With HSE06, we obtain for Ca on Zr's site in amorphous ZrO2 (remark: this method failed its lab check; a learned potential made the glass) a standard deviation over sites of the 0/-1 transition level above the valence band edge of 0.27 eV, a standard deviation over sites of the -1/-2 transition level above the valence band edge of 0.22 eV and a standard deviation over sites of the 0/-2 transition level above the valence band edge of 0.19 eV.